Simulation summary

Compound; Space group; experimental value; Method; Y spin moment [Bohr magnetons]; Fe spin moment [Bohr magnetons]; B spin moment [Bohr magnetons]
tetragonal yttrium iron boride (Y2Fe14B); #136; ordered moment 2.71 μB (for Fe, 20 K, 4e site, neutron diffraction); BLYP; 0.23; 2.71; 0.17